{"formula": "Ni3Pt4Si", "sg": "I4/mmm", "xc": "r2SCAN", "DOS at the Fermi level [per eV per atom]": 1.00}
{"formula": "La2VIr3P4", "sg": "P-4m2", "xc": "r2SCAN", "PDOS(E_F) of lanthanum 5d orbitals per eV per atom of La": 0.38, "PDOS(E_F) of lanthanum 4f orbitals per eV per atom of La": 0.070, "PDOS(E_F) of vanadium 3d orbitals per eV per atom of V": 0.85, "PDOS(E_F) of iridium 5d orbitals per eV per atom of Ir": 0.28, "PDOS(E_F) of phosphorus 3p orbitals per eV per atom of P": 0.17}
{"formula": "CaNi2InZn2", "sg": "P-3m1, no. 164", "xc": "HSE03", "lowest q = 0 optical phonon frequency ν_opt (minus sign if imaginary) [cm^-1]": 89.65}
{"formula": "Y6Ru2In", "sg": "Immm, no. 71", "case": "(011) face, Y-terminated, with Y2Ru beneath", "xc": "r2SCAN", "work function φ [eV]": 3.05}
{"formula": "La2AgIn", "sg": "P4/mmm, no. 123", "xc": "r2SCAN", "shear modulus of elasticity [GPa]": 18.1, "tensile modulus [GPa]": 48.7, "Poisson's ratio ν": 0.34, "ρ [g/cm^3]": 7.08, "bulk modulus of elasticity [GPa]": 51.5, "A_U": 1.6}
{"formula": "InScTi2Ag2", "sg": "I4mm", "xc": "r2SCAN", "net magnetic moment μ [μ_B/atom]": 0.50}
{"formula": "PdGeSeS2", "sg": "C2/m, no. 12", "case": "Sb_Ge defect", "xc": "DD-RSH-CAM", "E(+/0) - E_VBM [eV]": 1.61, "donor ionization energy (+/0) [eV]": 0.87, "acceptor ionization energy (0/−) [eV]": 1.97, "E_CBM - E(0/−) [eV]": 0.51}
{"formula": "Rb4Pa3UO12", "sg": "Im-3m, no. 229", "xc": "r2SCAN", "energy above hull (E_hull) [meV/atom]": 1, "cohesive energy per atom [eV atom⁻¹]": 6.40, "ρ [g/cm^3]": 7.29, "SOC-corrected formation energy [eV atom⁻¹]": -3.334}
{"formula": "CuAlCr4Se8", "sg": "F-43m", "xc": "r2SCAN", "B/G": 2.08, "longitudinal wave velocity [km s⁻¹]": 4.95, "transverse elastic wave velocity v_t [km s⁻¹]": 2.68, "mean sound speed [km s⁻¹]": 2.99, "Debye temperature θ_D [K]": 325, "κ_L,min [W/mK]": 0.76}
{"formula": "BaGeB2S6", "sg": "P1, no. 1", "xc": "r2SCAN + spin-orbit coupling", "spin-orbit-induced spin splitting in the valence band [meV]": 11, "CB spin splitting [meV]": 5}
{"formula": "μ-phase Ta7Fe6", "case": "(01-12) face, Ta-terminated, with Fe beneath", "xc": "r2SCAN", "work function φ [eV]": 4.26}
{"formula": "Ba2RhCu", "sg": "P63/mmc, no. 194", "xc": "r2SCAN+rVV10", "electric field gradient V_zz at Cu [×10²¹ V/m²]": 5.65, "EFG asymmetry parameter η at the Cu site": 0.00, "modulus of the copper nuclear quadrupole coupling e²Qq/h [MHz]": 30.0, "highest NQR transition frequency for Cu [MHz]": 15.0}
{"formula": "YAu2In", "case": "thin (11-20)-oriented layer, approximately 9 Å thick, indexed in the ordered unit cell, with Cu on the outermost Au sites", "xc": "r2SCAN", "work function φ [eV]": 3.86}
{"formula": "CaCrCuAs2", "sg": "I-4m2, no. 119", "xc": "r2SCAN + spin-orbit coupling", "anisotropy constant K [MJ/m³]": 0.10, "magnetic anisotropy energy (MAE) [meV per magnetic atom]": 0.061, "anisotropy field [T]": 0.70, "magnetic hardness parameter κ": 0.98, "theoretical maximum energy product [kJ/m³]": 27, "magnetization due to electron spin [T]": 0.37}
{"formula": "KMgP", "sg": "P4/nmm, no. 129", "xc": "r2SCAN+rVV10", "volume [Å^3/atom]": 24.6}
{"formula": "Ag5CuF8", "sg": "I-4", "xc": "r2SCAN+U", "electron occupation of the 4d subshell per silver atom": 9.8, "centroid of the occupied Ag 4d PDOS (E_VBM = 0) [eV]": -1.49, "electron occupation of the 3d subshell per copper atom": 9.1, "centroid of the occupied Cu 3d PDOS (E_VBM = 0) [eV]": -3.72, "electron occupation of the 2p subshell per fluorine atom": 5.7, "centroid of the occupied F 2p PDOS (E_VBM = 0) [eV]": -3.85}